[r2SCAN meta-GGA] NaLiCrO4 (I212121): volume = 12.5 Å³ per atom
[r2SCAN meta-GGA] RbKSn2 (C2/c): formation energy = -0.37 eV per atom
[r2SCAN+rVV10] lithium tin selenide (LiSnSe2) (P-3m1): density = 5.32 g/cm³, energy above competing phases = 69 meV/atom, cohesive energy = 3.38 eV/atom, states at Fermi level = 0.39 per eV per atom
[r2SCAN meta-GGA] rock-salt AgCl (Fm-3m), +3% uniaxial strain along [001]: static dielectric constant = 12.5 [lab value: unstrained AgCl (Fm-3m): static permittivity = 11.2 (298 K)]
[r2SCAN meta-GGA] copper cadmium thorium oxide (Cu3Cd4ThO12) (Im-3): volume = 11.9 Å³ per atom
[DFT (PBE)] intermetallic LaRhPb2 (Cmcm): net magnetic moment = 0.00 μB per atom
[r2SCAN+rVV10] SiC (Imm2): formation energy = 0.17 eV per atom [lab value: SiC (phase not stated): formation enthalpy = -65.3 kJ/mol (298 K)]
[PBE+U] Ba2FeSbO6 (Cmmm): largest atomic moment = 3.80 μB, magnetisation = 0.00 T, lead of parallel spins over the best other order = -203 meV per magnetic atom